Computed values

| Crystal | Symmetry | Theory | Result |
|---|---|---|---|
| Y4Ni2In5 | P2/m | r2SCAN | unscreened plasma energy of the conduction electrons 3.92 eV; minimum unscreened ħω_p over polarizations 2.90 eV; lowest-energy plasmon 12.79 eV; localised surface plasmon Q factor (−ε1/ε2) for 633 nm light 0.25; fraction of incident sunlight absorbed by an opaque specimen 39 %; luminous transmittance of a 10 nm thick film 30 % |
| Pt2ZrSi | Cmcm | r2SCAN | unscreened plasma energy of the conduction electrons 3.57 eV; minimum unscreened ħω_p over polarizations 2.54 eV; lowest-energy plasmon 19.64 eV; fraction of incident sunlight absorbed by an opaque specimen 50 %; luminous transmittance of a 10 nm thick film 17 %; width of the hyperbolic frequency range 0.00 eV |
| rhombohedral magnesium hafnium arsenide (MgHfAs2) | R-3m | r2SCAN | unscreened plasma energy of the conduction electrons 2.42 eV; minimum unscreened ħω_p over polarizations 2.08 eV; lowest-energy plasmon 0.60 eV; photon-energy span of the clear window above the plasmon 0.44 eV; localised surface plasmon Q factor (−ε1/ε2) for 633 nm light 0.20; fraction of incident sunlight absorbed by an opaque specimen 56 % |
| trigonal Sc3Au4Zn2Ga2 intermetallic | P-3m1 | r2SCAN | unscreened plasma energy of the conduction electrons 3.72 eV; minimum unscreened ħω_p over polarizations 3.60 eV; lowest-energy plasmon 12.23 eV; localised surface plasmon Q factor (−ε1/ε2) for 633 nm light 0.19; fraction of incident sunlight absorbed by an opaque specimen 41 %; luminous transmittance of a 10 nm thick film 25 % |
| monoclinic MgIn intermetallic | Cm | r2SCAN | unscreened plasma energy of the conduction electrons 7.39 eV; minimum unscreened ħω_p over polarizations 6.33 eV; lowest-energy plasmon 11.33 eV; localised surface plasmon Q factor (−ε1/ε2) for 633 nm light 2.2; fraction of incident sunlight absorbed by an opaque specimen 12 %; luminous transmittance of a 10 nm thick film 16 % |
| hexagonal ordered Ba0.5Sr0.5Sn3 | P-6m2 | r2SCAN | unscreened plasma energy of the conduction electrons 5.27 eV; minimum unscreened ħω_p over polarizations 2.85 eV; lowest-energy plasmon 11.74 eV; localised surface plasmon Q factor (−ε1/ε2) for 633 nm light 0.01; fraction of incident sunlight absorbed by an opaque specimen 37 %; luminous transmittance of a 10 nm thick film 19 % |
| tetragonal PaCo2Ni intermetallic | P4/mmm | r2SCAN | unscreened plasma energy of the conduction electrons 4.19 eV; minimum unscreened ħω_p over polarizations 4.07 eV; lowest-energy plasmon 12.28 eV; fraction of incident sunlight absorbed by an opaque specimen 48 %; luminous transmittance of a 10 nm thick film 16 %; width of the hyperbolic frequency range 0.00 eV |
| monoclinic Zr3PtGa3 intermetallic | C2/m | r2SCAN | unscreened plasma energy of the conduction electrons 2.74 eV; minimum unscreened ħω_p over polarizations 2.26 eV; lowest-energy plasmon 15.77 eV; fraction of incident sunlight absorbed by an opaque specimen 46 %; luminous transmittance of a 10 nm thick film 28 %; width of the hyperbolic frequency range 0.00 eV |
| YPdGa | P-62m | r2SCAN | unscreened plasma energy of the conduction electrons 4.18 eV; minimum unscreened ħω_p over polarizations 3.48 eV; lowest-energy plasmon 13.57 eV; localised surface plasmon Q factor (−ε1/ε2) for 633 nm light 0.07; fraction of incident sunlight absorbed by an opaque specimen 43 %; luminous transmittance of a 10 nm thick film 30 % |
| orthorhombic thulium osmium boride (TmOsB2) | Pnma | r2SCAN | unscreened plasma energy of the conduction electrons 2.01 eV; minimum unscreened ħω_p over polarizations 1.80 eV; lowest-energy plasmon 21.12 eV; fraction of incident sunlight absorbed by an opaque specimen 52 %; luminous transmittance of a 10 nm thick film 24 %; width of the hyperbolic frequency range 0.00 eV |
| tetragonal ordered Ca4As2.5P0.5 | I-4 | r²SCAN+rVV10 | unscreened plasma energy of the conduction electrons 1.91 eV; lowest-energy plasmon 14.29 eV; fraction of incident sunlight absorbed by an opaque specimen 69 %; luminous transmittance of a 10 nm thick film 85 %; width of the hyperbolic frequency range 0.00 eV; average interband dielectric loss factor ε″ over the 800–2500 nm band 10 |
| cubic Ti6Au2ON | Fm-3m | r2SCAN | unscreened plasma energy of the conduction electrons 2.90 eV; lowest-energy plasmon 13.73 eV; fraction of incident sunlight absorbed by an opaque specimen 45 %; luminous transmittance of a 10 nm thick film 20 %; average interband dielectric loss factor ε″ over the 800–2500 nm band 33 |
| cubic VCo2Cu intermetallic | Fm-3m | r2SCAN | unscreened plasma energy of the conduction electrons 3.45 eV; lowest-energy plasmon 6.83 eV; fraction of incident sunlight absorbed by an opaque specimen 38 %; luminous transmittance of a 10 nm thick film 9 %; average interband dielectric loss factor ε″ over the 800–2500 nm band 37 |
| rhombohedral Ti2Ni3Sn2 intermetallic | R3m | r2SCAN | unscreened plasma energy of the conduction electrons 2.09 eV; lowest-energy plasmon 15.55 eV; fraction of incident sunlight absorbed by an opaque specimen 51 %; luminous transmittance of a 10 nm thick film 25 %; width of the hyperbolic frequency range 0.00 eV; average interband dielectric loss factor ε″ over the 800–2500 nm band 26 |
| rhombohedral Sc4CuAu3 intermetallic | R-3m | r2SCAN | unscreened plasma energy of the conduction electrons 4.74 eV; minimum unscreened ħω_p over polarizations 4.52 eV; lowest-energy plasmon 12.17 eV; localised surface plasmon Q factor (−ε1/ε2) for 633 nm light 0.55; fraction of incident sunlight absorbed by an opaque specimen 41 %; luminous transmittance of a 10 nm thick film 59 % |
| Sc6ZrSn | P4/mmm | r2SCAN | unscreened plasma energy of the conduction electrons 1.97 eV; lowest-energy plasmon 13.94 eV; localised surface plasmon Q factor (−ε1/ε2) for 633 nm light 0.21; fraction of incident sunlight absorbed by an opaque specimen 43 %; luminous transmittance of a 10 nm thick film 30 %; average interband dielectric loss factor ε″ over the 800–2500 nm band 39 |
| LaCu2Ga5 | Immm | r2SCAN | unscreened plasma energy of the conduction electrons 4.73 eV; minimum unscreened ħω_p over polarizations 4.09 eV; lowest-energy plasmon 13.73 eV; localised surface plasmon Q factor (−ε1/ε2) for 633 nm light 0.21; fraction of incident sunlight absorbed by an opaque specimen 33 %; luminous transmittance of a 10 nm thick film 13 % |
| Th2Zn17-type Pr2Fe17 | - | r2SCAN | unscreened plasma energy of the conduction electrons 3.19 eV; lowest-energy plasmon 8.53 eV; fraction of incident sunlight absorbed by an opaque specimen 40 %; luminous transmittance of a 10 nm thick film 22 %; width of the hyperbolic frequency range 0.00 eV; average interband dielectric loss factor ε″ over the 800–2500 nm band 43 |
| monoclinic AgPtBr2F4 | C2/m | r2SCAN | unscreened plasma energy of the conduction electrons 2.32 eV; minimum unscreened ħω_p over polarizations 0.59 eV; lowest-energy plasmon 3.69 eV; photon-energy span of the clear window above the plasmon 0.35 eV; fraction of incident sunlight absorbed by an opaque specimen 70 %; luminous transmittance of a 10 nm thick film 75 % |
| tetragonal Ti5IrZn4 intermetallic | P4/mmm | r2SCAN | unscreened plasma energy of the conduction electrons 2.63 eV; minimum unscreened ħω_p over polarizations 1.25 eV; lowest-energy plasmon 15.18 eV; localised surface plasmon Q factor (−ε1/ε2) for 633 nm light 0.06; fraction of incident sunlight absorbed by an opaque specimen 45 %; luminous transmittance of a 10 nm thick film 24 % |
| tetragonal Sr2Pd3AuBi4 intermetallic | P-4m2 | r²SCAN+rVV10 | unscreened plasma energy of the conduction electrons 4.00 eV; minimum unscreened ħω_p over polarizations 3.15 eV; lowest-energy plasmon 10.94 eV; localised surface plasmon Q factor (−ε1/ε2) for 633 nm light 0.36; fraction of incident sunlight absorbed by an opaque specimen 42 %; luminous transmittance of a 10 nm thick film 42 % |
| orthorhombic thulium nickel germanide (TmNiGe2) | Cmcm | r2SCAN | unscreened plasma energy of the conduction electrons 4.71 eV; minimum unscreened ħω_p over polarizations 3.59 eV; lowest-energy plasmon 17.02 eV; fraction of incident sunlight absorbed by an opaque specimen 44 %; luminous transmittance of a 10 nm thick film 27 %; width of the hyperbolic frequency range 0.00 eV |
| cubic YMgPt4 intermetallic | F-43m | r2SCAN | unscreened plasma energy of the conduction electrons 4.69 eV; lowest-energy plasmon 12.42 eV; fraction of incident sunlight absorbed by an opaque specimen 38 %; luminous transmittance of a 10 nm thick film 20 %; average interband dielectric loss factor ε″ over the 800–2500 nm band 41 |
| LaIrZn | Pnma | r2SCAN | unscreened plasma energy of the conduction electrons 3.59 eV; minimum unscreened ħω_p over polarizations 3.08 eV; lowest-energy plasmon 12.90 eV; fraction of incident sunlight absorbed by an opaque specimen 42 %; luminous transmittance of a 10 nm thick film 18 %; width of the hyperbolic frequency range 0.00 eV |
| Co7Zn | Fm-3m | r2SCAN | unscreened plasma energy of the conduction electrons 5.11 eV; lowest-energy plasmon 11.84 eV; localised surface plasmon Q factor (−ε1/ε2) for 633 nm light 0.66; fraction of incident sunlight absorbed by an opaque specimen 29 %; luminous transmittance of a 10 nm thick film 25 %; average interband dielectric loss factor ε″ over the 800–2500 nm band 57 |
| HfPdAl2 | Cmcm | r2SCAN | unscreened plasma energy of the conduction electrons 4.05 eV; minimum unscreened ħω_p over polarizations 3.72 eV; lowest-energy plasmon 16.14 eV; fraction of incident sunlight absorbed by an opaque specimen 45 %; luminous transmittance of a 10 nm thick film 22 %; width of the hyperbolic frequency range 0.00 eV |
| Hf6Al6N | Fd-3m | r2SCAN | unscreened plasma energy of the conduction electrons 2.42 eV; lowest-energy plasmon 16.35 eV; fraction of incident sunlight absorbed by an opaque specimen 45 %; luminous transmittance of a 10 nm thick film 21 %; average interband dielectric loss factor ε″ over the 800–2500 nm band 37 |
| orthorhombic SrAg2InSn intermetallic | Imm2 | r2SCAN | unscreened plasma energy of the conduction electrons 4.67 eV; minimum unscreened ħω_p over polarizations 3.85 eV; lowest-energy plasmon 10.41 eV; fraction of incident sunlight absorbed by an opaque specimen 44 %; luminous transmittance of a 10 nm thick film 19 %; width of the hyperbolic frequency range 0.00 eV |
| tetragonal ZrInBi intermetallic | I4/mmm | r²SCAN+rVV10 | unscreened plasma energy of the conduction electrons 3.42 eV; minimum unscreened ħω_p over polarizations 2.33 eV; lowest-energy plasmon 14.74 eV; fraction of incident sunlight absorbed by an opaque specimen 43 %; luminous transmittance of a 10 nm thick film 20 %; width of the hyperbolic frequency range 0.00 eV |
| MoRu2Zn | Fm-3m | r2SCAN | unscreened plasma energy of the conduction electrons 3.10 eV; lowest-energy plasmon 11.63 eV; fraction of incident sunlight absorbed by an opaque specimen 37 %; luminous transmittance of a 10 nm thick film 6 %; average interband dielectric loss factor ε″ over the 800–2500 nm band 26 |
| rhombohedral Ca2Cu15Zn2 intermetallic | R-3m | r2SCAN | unscreened plasma energy of the conduction electrons 5.61 eV; minimum unscreened ħω_p over polarizations 5.33 eV; lowest-energy plasmon 10.66 eV; localised surface plasmon Q factor (−ε1/ε2) for 633 nm light 1.3; fraction of incident sunlight absorbed by an opaque specimen 22 %; luminous transmittance of a 10 nm thick film 36 % |
| tetragonal Mg4ZnGa3 intermetallic | P4/mmm | r2SCAN | unscreened plasma energy of the conduction electrons 8.78 eV; lowest-energy plasmon 12.88 eV; localised surface plasmon Q factor (−ε1/ε2) for 633 nm light 5.4; fraction of incident sunlight absorbed by an opaque specimen 13 %; luminous transmittance of a 10 nm thick film 40 %; width of the hyperbolic frequency range 0.00 eV |